Calculated properties

[r²SCAN] Sc-Ru-Ga compound ScRuGa3 in Pm-3m: conventional cell volume = 240.5 Å³, number of atoms in the cell = 15, volume per atom = 16.03 Å³
[HSE06] CsK2At3 in P-3m1: conventional cell volume (6 atoms) = 322.2 Å³
[r2SCAN+U] barium cerium thorium oxide (BaCe2ThO6) in P-3m1: conventional cell volume = 165.5 Å³, number of formula units Z = 1, volume per atom = 16.55 Å³
[r²SCAN] scandium indium carbide (Sc2InC) in R-3m: conventional cell volume (hexagonal axes, 12 atoms) = 222.4 Å³
[PBE] magnesium tantalum vanadium oxide (MgTaVO6) in Amm2 (remark: doubtful: the cell isn't fully relaxed): conventional cell volume = 289.8 Å³, number of formula units Z = 2
[r²SCAN] Cr-Au compound CrAu3 in Pm-3m: conventional cell volume (4 atoms) = 68.39 Å³
[r2SCAN+D3(BJ)] tantalum niobium sulfide (TaNb2S6) in Cm: conventional cell volume (Z = 2) = 350.0 Å³, volume per atom = 19.45 Å³
[r²SCAN] rhombohedral double perovskite Ba2LaIrO6: conventional cell volume (hexagonal axes, 30 atoms) = 472.2 Å³
[r2SCAN+rVV10] BaMgGeTe4 in I-4: conventional cell volume = 504.6 Å³, number of formula units Z = 2, volume per atom = 36.04 Å³
[r²SCAN] La2Te3O12 in C2/c: conventional cell volume (68 atoms) = 934.3 Å³
[PBEsol] niobium manganese carbide (NbMnC) in P-62m: conventional cell volume (Z = 3) = 92.21 Å³
[r²SCAN] Sc5AsTe5 in C2/m: conventional cell volume = 581.2 Å³, number of formula units Z = 2, volume per atom = 26.42 Å³
[SevenNet-l3i5 (machine-learned potential)] Ni-Sn compound NiSn in Pm-3m: conventional cell volume = 33.02 Å³, number of atoms in the cell = 2, volume per atom = 16.51 Å³
[r²SCAN] Er-Ni-In compound Er2Ni2In in Cmmm: conventional cell volume (Z = 2) = 195.6 Å³
[r²SCAN] Ti8C7N in Fm-3m: conventional cell volume (Z = 4) = 642.6 Å³
[r²SCAN] LiAg2NbSe4 in P-42m: conventional cell volume = 239.0 Å³, number of atoms in the cell = 8, volume per atom = 29.88 Å³